At the PET-OMat-S (machine-learned potential) level, Ru3NiGa2 [P-3m1] shows a conventional cell volume (Z = 1) of 80.40 Å³.
At the r²SCAN level, Li$_{2}$Ca$_{5}$B$_{2}$N$_{6}$ [P2/m] shows a volume of the unit cell of 203.7 Å³ and a number of formula units Z of 1.
According to r²SCAN, aluminum [Im$\bar{3}$m] has a conventional cell volume of 32.22 Å³, a number of atoms in the cell of 2 and a volume per atom of 16.11 Å³.
According to r²SCAN, MoIrAl$_{3}$ [P$\bar{3}$m1] has a volume of the conventional unit cell (Z = 2) of 168.6 Å³ and a volume per atom of 16.86 Å³.
At the r2SCAN+rVV10 level, Zn$_{3}$Te$_{2}$S [Cc] shows a cell volume of 597.4 Å³, a number of atoms in the cell of 24 and a volume per atom of 24.89 Å³.
At the rigid-ion Morse (force field) level, SnGe3O8 [Immm] shows a volume of the unit cell of 240.9 Å³, a number of atoms in the cell of 24 and a volume per atom of 10.04 Å³.
According to PBEsol, RhCoNi$_{2}$Ag$_{2}$ [P1] has a unit-cell volume of 78.77 Å³, a number of formula units Z of 1 and a volume per atom of 13.13 Å³.
At the r²SCAN level, Ta4Ga2N [Pbam] shows a unit cell volume (14 atoms) of 216.0 Å³.
At the MACE-MPA-0 (machine-learned potential) level, TaMo5N6 [P3m1] shows a unit-cell volume of 145.6 Å³ and a number of formula units Z of 1.
According to r2SCAN+rVV10, TiRuO$_{4}$ [I4$_{1}$md] has a unit-cell volume of 251.3 Å³ and a number of formula units Z of 4.
At the r2SCAN+U level, Ni$_{13}$VO$_{16}$ [P4/mmm] shows a unit cell volume (Z = 1) of 289.5 Å³.
According to PET-OMat-S (machine-learned potential), Heusler TiFe$_{2}$Al has a unit cell volume (Z = 4) of 197.4 Å³.
At the r2SCAN+rVV10 level, C16H11FO4 [P-1] shows a volume of the unit cell (Z = 2) of 607.4 Å³.
At the PBEsol level, InGa$_{5}$P$_{3}$Sb$_{3}$ [Pm] shows a unit cell volume of 299.1 Å³ and a number of atoms in the cell of 12.
At the r²SCAN level, γ-titanium monohydride [P4$_{2}$/mmc] shows a unit cell volume of 39.56 Å³, a number of formula units Z of 2 and a volume per atom of 9.890 Å³.
According to r2SCAN+rVV10, LaRhP [I4$_{1}$md] has a volume of the conventional unit cell (12 atoms) of 244.1 Å³.
At the r2SCAN+rVV10 level, KAg2NbSe4 [I-42m] shows a volume of the conventional unit cell (16 atoms) of 435.7 Å³ and a volume per atom of 27.23 Å³.
At the PBE level, CdMg$_{4}$S$_{4}$Te [R3m] shows a volume of the conventional unit cell (hexagonal axes, 30 atoms) of 763.9 Å³.
At the PBE level, CrB-type calcium monosilicide [Cmcm] shows a volume of the conventional unit cell of 190.4 Å³, a number of atoms in the cell of 8 and a volume per atom of 23.80 Å³.
According to HSE06, post-perovskite CaPtO$_{3}$ has a cell volume V (Z = 4) of 227.0 Å³.
According to PBEsol, CoPdPt$_{7}$ [Fmm2] has a cell volume of 523.6 Å³ and a number of atoms in the cell of 36.
At the PBEsol level, NaBiSe$_{2}$ [R3m] shows a volume of the unit cell (hexagonal axes) of 401.7 Å³ and a number of atoms in the cell of 12.
According to r2SCAN+rVV10, Mg$_{4}$TeSe$_{2}$S [P6$_{3}$/mmc] has a unit cell volume of 335.0 Å³ and a number of formula units Z of 2.
According to PBE+D3(BJ), body-centered cubic lithium has a unit cell volume of 36.71 Å³ and a number of atoms in the cell of 2.
At the PET-MAD-S 1.6 (machine-learned potential) level, RhAl2 [P4/mmm] shows a unit cell volume (Z = 1) of 49.80 Å³.
At the BKS (force field) level, alpha-cristobalite silica shows a conventional cell volume of 158.1 Å³ and a number of formula units Z of 4.
According to LDA, BiVP$_{2}$Br$_{2}$ [P$\bar{6}$m2] has a unit-cell volume (Z = 1) of 137.1 Å³.
According to PBE, YScN$_{2}$ [P4/mmm] has a unit-cell volume of 52.89 Å³ and a number of formula units Z of 1.
According to PBE, BaCa2LaSi2 [P4/nmm] has a cell volume V of 370.7 Å³, a number of atoms in the cell of 12 and a volume per atom of 30.89 Å³.
At the PBE level, intermetallic TbRh₂Zn [Fm-3m] shows a unit cell volume of 270.7 Å³, a number of atoms in the cell of 16 and a volume per atom of 16.92 Å³.
At the PBEsol level, double perovskite Ba$_{2}$MgMoO$_{6}$ shows a cell volume of 525.0 Å³ and a number of formula units Z of 4.
At the r2SCAN+rVV10 level, PtTiF$_{7}$ [P2/c] shows a unit cell volume of 480.6 Å³, a number of formula units Z of 4 and a volume per atom of 13.35 Å³.